DFT results

- AlZn2CuS4 (I-4, No. 82): HSE06 (remark: without LO-TO splitting) highest phonon wavenumber at q = 0 (without LO–TO splitting) 442 cm-1
- F-43m GaP(110) on P63/mmc Na3Sb(10-10): r²SCAN+rVV10 work of separation (WoS) 0.478 J m-2, minimum distance across the interface d_min 2.67 Å, dipole-induced potential shift at the interface 1.83 eV